First-principles data

Compound; Space group; Method; Result
KHCO3; P21/c; r²SCAN+rVV10; "unit-cell volume 291.4 Å³; number of atoms in the cell 24"
cubic NbMo3; Fm-3m; r2SCAN; "unit cell volume 258.2 Å³; number of formula units Z 4; volume per atom 16.14 Å³"